Within r2SCAN+rVV10, La3PI2 (P3m1) is found to have a density ρ of 5.32 g cm⁻³, an energy relative to competing phases of 134 meV per atom, a cohesive energy of 4.62 eV per atom and a DOS at EF of 0.42 per eV per atom. ScAgSe2 (No. 166) was studied in r2SCAN meta-GGA, where its density ρ equals 4.89 g cm⁻³, its energy relative to competing phases equals 57 meV per atom and its cohesive energy equals 4.21 eV per atom. Experimentally, ScAgSe2 (orthorhombic, AgErSe2 type, P212121) has a density of 5.33 g/cm³ (X-ray density).